Simulation summary

PET-OMAD-S (machine-learned potential) gives trigonal In$_{5}$AlAs$_{6}$ (P3m1) a formation energy of -0.22 eV atom⁻¹.

DFT (r2SCAN) predicts that Sr2NiAgAs4 (Amm2) has a formation energy of -0.69 eV atom⁻¹.

r2SCAN+rVV10 predicts that monoclinic Ta$_{7}$S$_{12}$ (C2/m) has a formation energy of -1.24 eV atom⁻¹.

DFT (PBEsol) predicts that Ti2MnFeCu2Al2 (P-4m2) has a formation energy of -0.28 eV atom⁻¹.

DFT (r2SCAN) gives orthorhombic GaSbO$_{4}$ (P2$_{1}$2$_{1}$2) (spin-restricted) a formation energy of -1.78 eV atom⁻¹.

rev-vdW-DF2 predicts that orthorhombic HfIrCu (Cmcm) has a formation energy of -0.66 eV atom⁻¹.

DFT (r2SCAN) predicts that monoclinic HfZr$_{2}$C (Cm) (spin-restricted) has a formation energy of -0.54 eV atom⁻¹.

DFT (r2SCAN) gives monoclinic BeMg$_{2}$Zn$_{2}$SeTe$_{4}$ (Cm) a formation energy of -0.76 eV atom⁻¹.

DFT (r2SCAN) predicts that tetragonal YbFeIn$_{5}$ (P4/mmm) (remark: not the ground state; doubtful) has a formation energy of -0.24 eV atom⁻¹.

hybrid DFT (HSE06) gives tetragonal CsNaOsO$_{4}$ (I$\bar{4}$) a formation energy of -1.26 eV atom⁻¹.

DFT (r2SCAN) predicts that orthorhombic CaLa$_{3}$O$_{4}$Se$_{3}$ (Amm2) has a formation energy of -2.89 eV atom⁻¹.

optB88-vdW gives orthorhombic Nb$_{3}$MoRu$_{2}$ (Cmmm) (remark: doubtful: it includes the strain energy of another functional's geometry) a formation energy of -0.24 eV atom⁻¹.

PET-MAD-S 1.6+D3(BJ) (machine-learned potential) gives tetragonal K$_{2}$CaBr$_{4}$ (I4/mmm) a formation energy of -2.27 eV atom⁻¹.

MACE-MPA-0 (machine-learned potential) gives monoclinic AgNaZn$_{3}$O$_{4}$ (Cm) a formation energy of -1.23 eV atom⁻¹.

DFT (r2SCAN) predicts that hexagonal BaSrGa$_{2}$Ge$_{2}$ (P6$_{3}$/mmc) has a formation energy of -0.64 eV atom⁻¹.

r2SCANh gives CaI2 (P-3m1) a formation energy of -1.91 eV atom⁻¹. Experimentally, it has a formation enthalpy of -127.8 kcal/mol, or -1.847 eV/atom (CdI2 type, 298 K).